Crystal & Space group & Functional & Remark & Result \\
\hline
TlZn(SO₄)Cl & P2₁/c, no. 14 & r2SCAN & - & elastic stiffness C46 -3.7 GPa \\
C4H8Cl2CuN2O4 & C2/c & r2SCAN+rVV10 & - & elastic stiffness C46 -3.9 GPa \\
C4H12Cu2F4N2O4 & C2/c & r2SCAN+rVV10 & - & elastic stiffness C44 14.0 GPa; elastic stiffness C55 8.4 GPa; elastic stiffness C66 7.1 GPa; elastic stiffness C15 8.4 GPa; elastic stiffness C25 7.7 GPa; elastic stiffness C35 6.9 GPa \\
Ba₂In₄GaSn₃ & P4̄m2, no. 115 & r2SCAN & elastically unstable & elastic stiffness C11 46.4 GPa; elastic stiffness C12 54.3 GPa; elastic stiffness C13 24.8 GPa; elastic stiffness C33 68.7 GPa; elastic stiffness C44 20.4 GPa; elastic stiffness C66 12.2 GPa \\
Ti₆CuGa₅ & Cmmm, no. 65 & r2SCAN & - & elastic stiffness C44 113 GPa; elastic stiffness C55 114 GPa; elastic stiffness C66 51.5 GPa \\
Sc₆Bi₂As & P6̄2m, no. 189 & r2SCAN & - & elastic stiffness C11 144 GPa; elastic stiffness C12 46.9 GPa; elastic stiffness C13 47.5 GPa; elastic stiffness C33 126 GPa; elastic stiffness C44 55.5 GPa \\
La₅AlSi₂O₁₃ & Pm, no. 6 & r2SCAN & - & elastic stiffness C11 193 GPa; elastic stiffness C12 97.3 GPa; elastic stiffness C13 78.7 GPa; elastic stiffness C22 250 GPa; elastic stiffness C23 94.7 GPa; elastic stiffness C33 191 GPa \\
BaY₂S₄ & Cmcm, no. 63 & r2SCAN+rVV10 & - & elastic stiffness C11 128 GPa; elastic stiffness C12 43.9 GPa; elastic stiffness C13 37.9 GPa; elastic stiffness C22 98.5 GPa; elastic stiffness C23 55.6 GPa; elastic stiffness C33 100 GPa \\
InIr₂O₆ & P2₁/m, no. 11 & r2SCAN & - & elastic stiffness C46 2.0 GPa \\
Nb₂RhAu₂ & Immm, no. 71 & r2SCAN & - & elastic stiffness C11 314 GPa; elastic stiffness C12 164 GPa; elastic stiffness C13 112 GPa; elastic stiffness C22 312 GPa; elastic stiffness C23 167 GPa; elastic stiffness C33 310 GPa \\
CuScSnS3 & P21/m & r2SCAN & - & elastic stiffness C44 10.4 GPa; elastic stiffness C55 35.8 GPa; elastic stiffness C66 34.0 GPa; elastic stiffness C15 -6.2 GPa; elastic stiffness C25 -0.9 GPa; elastic stiffness C35 -6.3 GPa \\
CeIr₂Ge₂ & P4/nmm, no. 129 & r2SCAN & - & elastic stiffness C11 238 GPa; elastic stiffness C12 107 GPa; elastic stiffness C13 123 GPa; elastic stiffness C33 250 GPa; elastic stiffness C44 65.0 GPa; elastic stiffness C66 54.2 GPa \\
Sr₃Zn₄In₂ & C2/m, no. 12 & r2SCAN & - & elastic stiffness C44 27.6 GPa; elastic stiffness C55 17.3 GPa; elastic stiffness C66 29.0 GPa; elastic stiffness C15 -8.1 GPa; elastic stiffness C25 1.5 GPa; elastic stiffness C35 -10.0 GPa \\
Ca₂GaMoO₆ & P2₁/c, no. 14 & r2SCAN+U & - & elastic stiffness C44 111 GPa; elastic stiffness C55 82.4 GPa; elastic stiffness C66 83.9 GPa; elastic stiffness C15 -11.1 GPa; elastic stiffness C25 -3.3 GPa; elastic stiffness C35 2.5 GPa \\
Sc2HfNiIr2Al3 & Amm2 & r2SCAN & - & elastic stiffness C11 162 GPa; elastic stiffness C12 147 GPa; elastic stiffness C13 125 GPa; elastic stiffness C22 203 GPa; elastic stiffness C23 120 GPa; elastic stiffness C33 184 GPa \\
ordered MgW₀.₅Mo₀.₅O₃ & P1, no. 1 & r2SCAN+U & - & elastic stiffness C45 2.7 GPa; elastic stiffness C46 6.7 GPa; elastic stiffness C56 -8.1 GPa \\
scheelite thulium vanadate & - & r2SCAN & - & elastic stiffness C11 284 GPa; elastic stiffness C12 137 GPa; elastic stiffness C13 109 GPa; elastic stiffness C33 243 GPa; elastic stiffness C44 64.0 GPa; elastic stiffness C66 76.8 GPa \\
Bi2B8O15 & P21 & r2SCAN & - & elastic stiffness C11 135 GPa; elastic stiffness C12 1.8 GPa; elastic stiffness C13 33.6 GPa; elastic stiffness C22 19.4 GPa; elastic stiffness C23 1.6 GPa; elastic stiffness C33 145 GPa \\
Ti₂Zn₅Al & Pbam, no. 55 & r2SCAN & - & elastic stiffness C44 90.5 GPa; elastic stiffness C55 90.6 GPa; elastic stiffness C66 50.0 GPa \\
Mg2ZnMoN4 & I-42m & r2SCAN & - & elastic stiffness C11 193 GPa; elastic stiffness C12 112 GPa; elastic stiffness C13 114 GPa; elastic stiffness C33 202 GPa; elastic stiffness C44 83.1 GPa; elastic stiffness C66 89.3 GPa \\
BaBi₂Se₄ & Cmcm, no. 63 & r2SCAN+rVV10 & - & elastic stiffness C11 91.4 GPa; elastic stiffness C12 40.0 GPa; elastic stiffness C13 32.6 GPa; elastic stiffness C22 68.4 GPa; elastic stiffness C23 45.0 GPa; elastic stiffness C33 72.8 GPa \\
Mg2Au & Pnma & r2SCAN & - & elastic stiffness C44 32.1 GPa; elastic stiffness C55 16.5 GPa; elastic stiffness C66 39.4 GPa \\
ZnVF₅ & C2/c, no. 15 & r2SCAN+U & elastically unstable & elastic stiffness C46 12.3 GPa \\
Sc₄PdGa₃ & Pmm2, no. 25 & r2SCAN & - & elastic stiffness C44 62.6 GPa; elastic stiffness C55 30.0 GPa; elastic stiffness C66 88.6 GPa \\
Sc3Zr2TiN6 & C2/m & r2SCAN & - & elastic stiffness C44 188 GPa; elastic stiffness C55 172 GPa; elastic stiffness C66 171 GPa; elastic stiffness C15 4.9 GPa; elastic stiffness C25 -3.3 GPa; elastic stiffness C35 -1.6 GPa \\
BaMg(SO₄)₂ & R3̄, no. 148 & r2SCAN & - & elastic stiffness C11 124 GPa; elastic stiffness C12 30.4 GPa; elastic stiffness C13 39.6 GPa; elastic stiffness C33 69.3 GPa; elastic stiffness C44 43.1 GPa; elastic stiffness C14 13.0 GPa \\
Ni₉ZnSi₂ & P4/mmm, no. 123 & r2SCAN & - & elastic stiffness C11 318 GPa; elastic stiffness C12 173 GPa; elastic stiffness C13 175 GPa; elastic stiffness C33 313 GPa; elastic stiffness C44 143 GPa; elastic stiffness C66 142 GPa \\
MgNbRuAl & F4̄3m, no. 216 & r2SCAN & - & elastic stiffness C11 221 GPa; elastic stiffness C12 136 GPa; elastic stiffness C44 109 GPa \\
Y₂Sb₂O & C2/m, no. 12 & r2SCAN+rVV10 & - & elastic stiffness C44 47.2 GPa; elastic stiffness C55 22.8 GPa; elastic stiffness C66 41.5 GPa; elastic stiffness C15 -5.4 GPa; elastic stiffness C25 -17.5 GPa; elastic stiffness C35 -5.6 GPa \\
Co₃Ga₂Al₂ & R3̄m, no. 166 & r2SCAN & - & elastic stiffness C11 272 GPa; elastic stiffness C12 80.5 GPa; elastic stiffness C13 53.3 GPa; elastic stiffness C33 290 GPa; elastic stiffness C44 54.6 GPa; elastic stiffness C14 -9.2 GPa \\
YTi2 & Cmcm & r2SCAN & - & elastic stiffness C11 112 GPa; elastic stiffness C12 32.9 GPa; elastic stiffness C13 39.8 GPa; elastic stiffness C22 124 GPa; elastic stiffness C23 33.6 GPa; elastic stiffness C33 117 GPa \\
Y₄Si₇ & C2/m, no. 12 & r2SCAN & - & elastic stiffness C11 123 GPa; elastic stiffness C12 52.0 GPa; elastic stiffness C13 65.9 GPa; elastic stiffness C22 113 GPa; elastic stiffness C23 74.2 GPa; elastic stiffness C33 125 GPa \\